[r²SCAN + SOC] BaNiC2 in Amm2: r2SCAN-calculated gap including spin-orbit effects = 0.35 eV
[r²SCAN + SOC] monoclinic C15H16O4 in P21, #4: r2SCAN-calculated gap including spin-orbit effects = 3.37 eV